When Ag2GaAlO4 in C2/m is calculated with RPBE, the unit cell volume is 187.2 Å³ and the number of formula units Z is 2.

When In3AlN3P in P3m1 is calculated with r2SCAN, the unit cell volume (Z = 1) is 131.0 Å³.

When Pb2ThO4 in P4/nmm is calculated with r2SCAN+rVV10, the unit cell volume (14 atoms) is 245.8 Å³.

When LaIr2B2N in I4/mmm is calculated with HSE06, the unit cell volume (Z = 2) is 151.6 Å³.

We ran r2SCAN+rVV10 on NdB2N2Br3 in Pma2 and found that its unit cell volume (Z = 4) is 663.0 Å³.

When ZrSiSe in P4/nmm is calculated with PBEsol, the unit cell volume (Z = 2) is 107.9 Å³.

We ran LDA on CuAu-I ordered InGaAs2 in P-4m2 and found that its unit cell volume is 99.42 Å³ and its number of formula units Z is 1.

We ran MS0 on Pb2Mg2STe2Se in Amm2 and found that its unit cell volume (16 atoms) is 463.9 Å³.